Calculated properties

LDA predicts that pyrite-type rhodium diselenide has a magnetic moment of 0.00 μB per formula unit.
PBEsol predicts that Nb3Ru4Ni (No. 139) has a total magnetic moment of 0.31 μB/formula unit.
r2SCAN+rVV10 predicts that ScHf3Si4 (Pm) has a total magnetic moment of 0.00 μB per formula unit.
PBE predicts that CrH2 (chromium dihydride) (No. 225) (remark: not the ground state) has a total magnetic moment of 0.89 μB per formula unit.
r²SCAN gives MnBe2 (No. 227) a total magnetic moment of 0.00 μB/formula unit.
r²SCAN predicts that MgZnTe2 (No. 122) has a total spin moment per formula unit of 0.00 μB.
rev-vdW-DF2 gives FeGa (No. 221) a magnetic moment of 0.64 μB per formula unit.
r2SCAN+U gives ZnScMo3O8 (Cc) (remark: the magnetic order is undecided) a magnetic moment of 0.00 μB/formula unit.
r2SCAN+rVV10 predicts that Hg3Te2Cl2 (No. 199) has a net moment per formula unit of 0.00 μB.
PBE predicts that La2HfN3Cl (P4/nmm) has a total spin moment of 0.00 μB/formula unit.
r²SCAN predicts that Ag5GaSi2O8 (No. 81) has a total magnetic moment per formula unit of 0.00 μB.
r2SCAN+rVV10 predicts that ZnIn8Al6SiP16 (No. 81) has a magnetic moment of 0.00 μB per formula unit.
HSE06 predicts that BiMn2O6 (No. 162) has a total magnetic moment of 0.00 μB per formula unit.
HSE06+D3 gives K2GeF6 (potassium hexafluorogermanate) (No. 164) a total spin moment per formula unit of 0.00 μB.
r2SCAN+rVV10 predicts that La3CoBi (No. 140) has a total magnetization per formula unit of 0.00 Bohr magnetons.
r2SCAN+rVV10 predicts that P2NBr7 (C2/m) has a magnetic moment of 0.00 μB/formula unit.